formula	space group	functional	result
PdTl2F6	P-3m1	PBEsol	unit cell volume (Z = 1) 140.6 Å³; volume per atom 15.62 Å³
FeSi-type rhenium monosilicide	-	r2SCAN	unit cell volume 108.4 Å³; number of atoms in the cell 8; volume per atom 13.55 Å³